| Formula | Symmetry | Case | Method | Remark | Result |
|---|---|---|---|---|---|
| SrZrO3 | Pnma | La on Sr's site | hybrid DFT (HSE06) | further charges may be stable | donor level (1+/0) above E$_{v}$ 5.31 eV; donor level (1+/0) below E$_{c}$ 0.00 eV |
| Ba$_{3}$SiO$_{5}$ | I4/mcm | N substituting for O, site 16l at 0.13 0.63 0.34 | r²SCAN with HSE06 band edges | - | acceptor level (0/1−) above E$_{v}$ 1.50 eV; acceptor level (0/1−) below E$_{c}$ 3.51 eV |
| Mo$_{3}$Al$_{2}$O$_{12}$ | Pbcn | interstitial Al | r²SCAN with HSE06 band edges | further charges may be stable | triple donor level (3+/2+) above E$_{v}$ 1.94 eV; triple donor level (3+/2+) below E$_{c}$ 3.35 eV; transition level (2+/0) above E$_{v}$ 3.84 eV; transition level (2+/0) below E$_{c}$ 1.45 eV |
| C$_{16}$H$_{14}$N$_{4}$O$_{6}$ | P2$_{1}$/c | F substituting for O, site 4e at 0.17 0.14 0.02 | hybrid DFT (HSE06) | - | transition level (1+/1−) above E$_{v}$ 1.58 eV; transition level (1+/1−) below E$_{c}$ 1.04 eV |
| Be$_{2}$MgTe$_{3}$ | Cc | I substituting for Te, site 4a at 0.36 0.4 0.1 | r²SCAN+rVV10 with HSE06 band edges | - | donor level (1+/0) above E$_{v}$ 2.33 eV; donor level (1+/0) below E$_{c}$ 0.43 eV; acceptor level (0/1−) above E$_{v}$ 2.46 eV; acceptor level (0/1−) below E$_{c}$ 0.30 eV |
| amorphous InGaZnO4 | - | Re on Ga's site, mean over sites | DFT (r2SCAN) | the same calculation in HSE06 failed its lab check; a learned potential made the glass | triple donor level (3+/2+) above E$_{v}$ 1.06 eV; double donor level (2+/1+) above E$_{v}$ 1.73 eV; donor level (1+/0) above E$_{v}$ 2.19 eV; transition level (2+/0) above E$_{v}$ 1.95 eV |
| ordered Ba$_{0.75}$Sr$_{0.25}$O | Cmmm | missing Ba atom, site 2a at 0 0 0 | r²SCAN with HSE06 band edges | further charges may be stable | double acceptor level (1−/2−) above E$_{v}$ 0.53 eV; double acceptor level (1−/2−) below E$_{c}$ 2.87 eV |
| α-quartz SiO$_{2}$ | P3$_{2}$21 | interstitial Li neighboring Hf substituting for Si | hybrid DFT (HSE06) | the host may rearrange around Hf_Si–Li_i(-1) | transition level (1+/1−) above E$_{v}$ 6.22 eV; transition level (1+/1−) below E$_{c}$ 1.56 eV |